DFT results

1. EuCu2O4 (I4_1/a): r2SCAN tensile strain at maximum stress 20 %, ideal tensile strength along the c axis 31.0 GPa